Computed values

When the interface between Nb(110) and fluorite-structured CeO$_2$(110) is calculated with r2SCAN+rVV10 (remark: this method failed its lab check), the work of interfacial separation per unit area is 2.61 J/m^2, the adhesion work (no more than twice the surface energy of the metal) is 2.61 J/m^2 and the Young's contact angle is 87 degrees.

When trigonal Pt$_2$TeS$_6$ [No. 162] is calculated with r2SCAN+rVV10, the ε$_2$ at 3 eV excluding the intraband (Drude) term is 23 and the ε$_2$ at 5 eV excluding the intraband (Drude) term is 7.6.